Within DFT-HSE06, Zn2N (Pnnm) (on the lattice of Co2N) is found to have a lowest optical phonon at the zone centre (negative if imaginary) of -53.52 cm⁻¹.
Sn8S3SeTe4 (No. 166) was studied in PET-OMat-S (machine-learned potential), where its lowest optical phonon at the zone centre (negative if imaginary) equals -53.14 cm⁻¹.
CoPd2Ni (P4/mmm) was studied in DFT-HSE06 (remark: doubtful: it relaxed to a cell whose proportions differ from the given one's by over 8%), where its lowest optical phonon at the zone centre (negative if imaginary) equals 113.6 cm⁻¹.
InY2RbS4 (No. 187) was studied in DFT-r2SCAN, where its lowest optical phonon at the zone centre (negative if imaginary) equals 35.75 cm⁻¹, its mean electronic relative permittivity equals 5.678, its long-wavelength refractive index (mean over directions) equals 2.383 and its birefringence (extraordinary less ordinary index) equals -0.147.
Within DFT-r2SCAN, Pt2IrNb3 (No. 123) is found to have a lowest optical phonon at the zone centre (negative if imaginary) of 72.43 cm⁻¹.
Within MACE-MPA-0 (machine-learned potential), Ni3In (Pm-3m) (+2.4% uniaxial strain along [001], other dimensions held) is found to have a lowest optical phonon at the zone centre (negative if imaginary) of 102.3 cm⁻¹.
Within DFT-PBEsol, InAlB2P4 (Pmm2) is found to have a lowest optical phonon at the zone centre (negative if imaginary) of 80.49 cm⁻¹, a mean lattice thermal conductivity at 300 K of 31.12 W/(m K) and a mean lattice thermal conductivity at 300 K with a single isotope of each element of 31.54 W/(m K).
Within Stillinger-Weber (force field), Hg3SeTe2 (No. 119) is found to have a lowest optical phonon at the zone centre (negative if imaginary) of 45.49 cm⁻¹.
Within DFT-PBEsol, brownmillerite In2Ba2O5 (uniaxial [100] strain of +2.4%) is found to have a lowest optical phonon at the zone centre (negative if imaginary) of 77.76 cm⁻¹.
SrCaAu2Zn (Imm2) was studied in DFT-PBEsol, where its lowest optical phonon at the zone centre (negative if imaginary) equals 57.58 cm⁻¹.
Within DFT-HSE06, MoV (No. 74) is found to have a lowest optical phonon at the zone centre (negative if imaginary) of 202.6 cm⁻¹.
ZnNaKO2 (No. 15) was studied in SevenNet-0 (machine-learned potential), where its lowest optical phonon at the zone centre (negative if imaginary) equals 57.03 cm⁻¹.